Simulation summary

Within r²SCAN+U shifted to the HSE06 gap, CaFeP2O7 (space group P-1) is found to have a refractive index extrapolated to infinite wavelength of 1.67, an ε_∞ of 2.79, a refractive index at a wavelength of 589 nm of 1.69, a long-wavelength Δn of 0.039, a birefringence at 589 nm of 0.042 and a V-number of 60.
PaSc2IO8 (space group Cmmm, #65) was studied in r²SCAN shifted to the HSE06 gap + SOC, where its refractive index extrapolated to infinite wavelength equals 2.27, its ε_∞ equals 5.17, its refractive index at a wavelength of 589 nm equals 2.37, its long-wavelength Δn equals 0.226, its birefringence at 589 nm equals 0.243 and its V-number equals 16.
BaCdGeSe4 (space group Ama2) was studied in r²SCAN+rVV10 shifted to the HSE06 gap, where its refractive index extrapolated to infinite wavelength equals 2.40, its ε_∞ equals 5.78, its refractive index at a wavelength of 589 nm equals 2.56, its long-wavelength Δn equals 0.155, its birefringence at 589 nm equals 0.191 and its direct optical absorption onset E_onset at 1 μm⁻¹ equals 3.10 eV.
Eu2HI2F (space group P-4m2, #115) was studied in r²SCAN+rVV10 shifted to the HSE06 gap, where its refractive index extrapolated to infinite wavelength equals 2.03, its ε_∞ equals 4.11, its refractive index at a wavelength of 589 nm equals 2.11, its long-wavelength Δn equals 0.044, its birefringence at 589 nm equals 0.045 and its V-number equals 15.
SiPN3 (space group P21, #4) was studied in r²SCAN shifted to the HSE06 gap, where its refractive index extrapolated to infinite wavelength equals 1.94, its ε_∞ equals 3.77, its refractive index at a wavelength of 589 nm equals 1.97, its long-wavelength Δn equals 0.096, its birefringence at 589 nm equals 0.107 and its V-number equals 48.
CmTe2O5Br (space group I4/mmm) was studied in r²SCAN+rVV10 shifted to the HSE06 gap, where its refractive index extrapolated to infinite wavelength equals 2.41, its ε_∞ equals 5.79, its refractive index at a wavelength of 589 nm equals 2.52, its long-wavelength Δn equals 0.191, its birefringence at 589 nm equals 0.218 and its V-number equals 17.
Within r²SCAN+U shifted to the HSE06 gap, Co4B2S6O25 (space group P-1, #2) is found to have a refractive index extrapolated to infinite wavelength of 1.66, an ε_∞ of 2.76, a refractive index at a wavelength of 589 nm of 1.68, a long-wavelength Δn of 0.032, a birefringence at 589 nm of 0.033 and a V-number of 67.
MoCoRa2O6 (space group Fm-3m, #225) was studied in r²SCAN+U shifted to the HSE06 gap, where its refractive index extrapolated to infinite wavelength equals 2.32, its ε_∞ equals 5.39, its refractive index at a wavelength of 589 nm equals 2.45, its V-number equals 13, its direct optical absorption onset E_onset at 1 μm⁻¹ equals 3.27 eV and its calculated offset of the absorption onset above the band gap equals 0.23 eV.